Simulation summary

Within r2SCAN with HSE06 band edges, Zn on the Mg site (Zn_Mg) in zincblende magnesium sulfide (in the growth that favours it most) is found to have a formation energy (charge 0, Fermi level at VBM) of 0.14 eV and a formation energy (charge -1, Fermi level at VBM) of 5.41 eV.
Within r2SCAN+rVV10, RhPt3Te8 (C2/m, no. 12) is found to have a density of states at the Fermi level with spin-orbit coupling of 0.19 per eV per atom.
Within r2SCAN+rVV10 with dielectric-dependent hybrid r2SCAN band edges, CuAlS2(110) [I-42d] grown on GaP(110) [F-43m] (remark: not checked against measurements) is found to have a barrier height for holes going from the film to the substrate of -0.61 eV and a barrier height for electrons going from the substrate to the film of 0.52 eV.
Within DFT-r2SCAN, Al2K2O3F2 (C2/m, no. 12) is found to have an electron effective mass at 18° from [10−1] of 0.50 m_e and an electron mass transverse to that direction of 0.51 m_e.
Within the RPA on formation and cohesion (on r2SCAN's orbitals), ordered Sr2Hf0.5Ti0.5O4 (Pbam, no. 55) is found to have a cohesive energy E_coh from ACFDT-RPA of 5.93 eV per atom.
Within DFT-r2SCAN, Cu2HfP2 (P-3m1, no. 164) is found to have a volume of 15 A^3/atom.
Within DFT-PBEsol, the (110) surface of TiFeIrGa (F-43m) (4.2 Å film) is found to have a surface energy per unit area of 2.3 J/m².
The (100) surface plane of Zr21S8 (I4/m, no. 87) (Zr-terminated, with S beneath) was studied in DFT-r2SCAN, where its mean in-plane tensile surface stress equals 0.6 N/m.
The (100) surface plane of CdSb2 (I4122, no. 98) (terminated by half a layer of Cd, with Sb beneath) was studied in r2SCAN+rVV10, where its Cd surface-atom displacement along the outward normal, referenced to the slab center equals -0.83 angstrom.
Ge4SSe2Te (Cmmm) was studied in DFT-PBEsol, where its lowest ω_opt(Γ) (< 0 if imaginary) equals -88.69 1/cm.
Within DFT-r2SCAN, GaHg2CuS4 (I-4, no. 82) is found to have an rms vibrational amplitude of sulfur in the c direction at 298 K of 0.109 angstrom and an rms thermal displacement of S atoms normal to the c axis at 298 K of 0.105 angstrom.
The (211) surface of Co (Fm-3m) was studied in DFT-r2SCAN, where its surface energy per unit area equals 2.7 J/m². Experimentally, Co (Fm-3m) has a mean surface energy of 1.95 J/m² (solid-vapour, near melting point).
Ru2MgO6 (P321, no. 150) was studied in DFT-r2SCAN, where its ⟨q_Bader⟩(Mg) equals 1.76 e, its ⟨q_Bader⟩(Ru) equals 2.14 e and its ⟨q_Bader⟩(O) equals -1.00 e.
C4H14N2O16Se6Zn2 (P-1, no. 2) was studied in r2SCAN+rVV10, where its electric field gradient V_zz at N equals -2.32 ×10²¹ V/m², its nitrogen electric field gradient (EFG) asymmetry parameter equals 0.84, its magnitude of e²qQ/h at the N site equals 1.14 MHz, its highest nuclear quadrupole resonance frequency of nitrogen equals 1.10 MHz, its electric field gradient V_zz at Zn equals 1.88 ×10²¹ V/m² and its zinc electric field gradient (EFG) asymmetry parameter equals 0.50.
Within DFT-r2SCAN, Sn3NiCa (I4mm, no. 107) is found to have a formation energy of -0.4 eV per atom.
CuCa2P (Amm2, no. 38) was studied in DFT-r2SCAN, where its mean Ca Bader volume equals 15.0 Å³, its mean Cu Bader volume equals 27.7 Å³ and its mean P Bader volume equals 31.6 Å³.
Within DFT-r2SCAN, MgNi4B (P6/mmm) is found to have a Ni 3d contribution to N(E_F) in states per eV per Ni atom of 0.72 and a B 2p contribution to N(E_F) in states per eV per B atom of 0.18.
Within DFT-r2SCAN, Ga8Pt3Ca3 (C2/m, no. 12) is found to have a maximum ρλ over the transport axes of 41.5 ×10⁻¹⁶ Ω m².
Within DFT-r2SCAN, a neutral Tm vacancy (V_Tm) in Be13Tm (Fm-3c, no. 226) (Tm-rich) is found to have a formation energy without structural relaxation of 5.13 eV.
Within r2SCAN+U+rVV10, CrSiF6·4H2O (P21/c, no. 14) is found to have a formation energy of -2.0 eV per atom.
SrNbNO2 (P4mm) was studied in SCAN+rVV10, where its calculated largest spacing between adjacent energy levels near the Fermi level equals 1.986 eV and its calculated energy gap between occupied and unoccupied states equals 1.986 eV. In experiments on SrNbNO2 (perovskite), the optical gap is 1.8 eV (powder, approximate value).
CuEr2O4 (I4/mmm, no. 139) was studied in DFT-PBEsol, where its density equals 9.245 g/cm^3, its nearest-neighbor distance averaged over all atoms equals 2.087 angstrom, its a-axis lattice constant equals 3.804 angstrom, its unit-cell edge length c equals 11.47 angstrom and its ⟨d_NN⟩ (Er site, 4-fold coordination) equals 2.226 angstrom.
Within DFT-r2SCAN, tetragonal yttrium oxychloride (P4/nmm, no. 129) (at 300 K) is found to have a median v_g (heat carriers, lowest-κ direction) of 1.8 km s⁻¹ and a median lifetime of heat-carrying phonons along the direction of lowest thermal conductivity of 2.5 ps.
OsGdB4 (Pbam, no. 55) was studied in DFT-r2SCAN, where its electric field gradient V_zz at Gd equals 7.25 ×10²¹ V/m², its gadolinium electric field gradient (EFG) asymmetry parameter equals 0.29, its magnitude of e²qQ/h at the Gd site equals 223 MHz and its highest nuclear quadrupole resonance frequency of gadolinium equals 113 MHz.
Within DFT-r2SCAN, Ni3Li2O6 (C2/m, no. 12) is found to have a G of 64 GPa and a Young's modulus of 161 GPa.
InAu10Sr (Pmmm, no. 47) was studied in DFT-r2SCAN, where its density of states at the Fermi level with spin-orbit coupling equals 0.33 per eV per atom.
FeSc4Sb (C2/c, no. 15) was studied in DFT-r2SCAN, where its G equals 27.7 GPa, its Young's modulus equals 72.6 GPa, its Poisson's ratio (μ) equals 0.31, its density equals 4.50 g/cm^3, its bulk modulus equals 63.6 GPa and its universal anisotropy index A^U equals 1.7.
amorphous Ni65Zn35 was studied in DFT-r2SCAN (remark: a learned potential made the glass; some cells are partly ordered), where its density equals 8.70 g/cm^3.
Within r2SCANh, CdCu2SiSeS3 (Cm, no. 8) is found to have a magnetic moment per atom of 0.0 Bohr magnetons per atom.
Within DFT-HSE06, cobalt dicyanamide (Pnnm, no. 58) is found to have an optical dielectric constant of 2.87, an optical index n of 1.69, an optical anisotropy Δn of 0.475, a R (below E_g) of 0.066 and an electronic contribution to the polarizability of 14.4 Å³ per formula unit.
Within DFT-r2SCAN, TiMn5Co6 (Immm) is found to have a bulk modulus of 194 GPa.
Within r2SCAN+rVV10 with HSE06 band edges, a vertical MoTe2/GaS heterostructure of monolayers (remark: this method failed a lab check: barrier for holes) is found to have a barrier height for holes going from the bottom layer to the top layer of -1.751 eV.